First-principles data

[r²SCAN] SrZr(BO3)2 in R-3, #148: unit-cell volume (hexagonal axes) = 367.5 Å³, number of formula units Z = 3
[r²SCAN] Hf3InN4 in Pm-3m, #221: unit-cell volume (8 atoms) = 96.04 Å³